crystal, symmetry, system, method, remark, result
WTiC2, R-3m, -, PBEsol, -, "electronic DOS in a window of about ±0.2 eV centered on the Fermi energy 0.307 states/eV per atom; mean carrier speed at the Fermi energy 6.109 10⁵ m/s; free-carrier plasma energy averaged over all directions 5.687 eV; ħω_p,ab 6.005 eV; free-carrier plasma energy in the c direction 4.991 eV; direction-averaged ρλ 9.934 10⁻¹⁶ Ω m²"
monoclinic La4GeAsSe2, "P2/m, monoclinic", -, r2SCAN+rVV10, -, stiffness matrix element C46 20.3 GPa
SrSiO3, Pm-3m, Cr on Si's site, "r2SCAN, against HSE06's band edges", -, "donor ionization energy 3.89 eV; acceptor ionisation energy (E_A − E_V) 1.48 eV; deepest defect transition level, from the nearer of the VBM and CBM 1.48 eV"
triclinic Mo3AlN5, "P-1, triclinic", -, r2SCAN, -, mass per unit volume 6.99 g/cm^3; energy relative to the most stable decomposition products 36 meV/atom; cohesive energy E_c 5.70 eV/atom; N(E_F) 0.07 per eV per atom
MnAu3Zn4, I4/mmm, -, r2SCAN, -, shortest Au–Zn distance 2.65 Å; shortest Mn–Zn distance 2.71 Å
La4Pd3Bi8, P-4m2, -, r2SCAN+rVV10, -, interband imaginary permittivity ε″ at 3 eV 12; interband imaginary permittivity ε″ at 5 eV 7.5
trigonal IrAlMnO6, "P-31c, trigonal", at 600 K, r2SCAN+U, "metallic, and in good metals electrons carry most of the heat; the lattice part leaves out scattering by electrons, so may be too high", κ_L along a 4.8 W/m-K; lattice contribution to the b-axis thermal conductivity 4.8 W/m-K; κ_L along c 3.7 W/m-K
Y2Ni2Te, P-6m2, -, r2SCAN, -, saturation magnetisation μ_0M_s 0.099 T; P(E_F) -5 %
tetragonal Pd12YLa3, "P4/mmm, tetragonal", -, r2SCAN, -, interband imaginary permittivity ε″ at 0.5 eV 4.3; interband imaginary permittivity ε″ at 0.75 eV 1.1; interband imaginary permittivity ε″ at 1 eV 0.58; interband imaginary permittivity ε″ at 1.25 eV 0.53; interband imaginary permittivity ε″ at 1.5 eV 1.3; interband imaginary permittivity ε″ at 2 eV 18
orthorhombic LiRbO, "Pnma, orthorhombic", -, GW (G0W0@r2SCAN), -, calculated E_g (direct) 4.87 eV; QP renormalization factor Z_VBM 0.75; quasi-particle pole strength at the conduction band bottom 0.85; calculated band gap with SOC 4.83 eV; calculated spin-orbit-corrected direct band-gap energy 4.86 eV
bulk 2H-WSe2, "P6_3/mmc, hexagonal", "diffusion of interstitial Hf, doubly positive, unpaired electrons: 2", HSE06, "r2SCAN's barrier changed by -0.15 eV from the smaller supercell to the larger, so it may not be converged in the cell's size", migration energy for two-dimensional diffusion in the (0 0 1) plane 0.87 eV
orthorhombic PdZr2Si2, "Immm, orthorhombic", -, HISS, -, calculated E_g 0.00 eV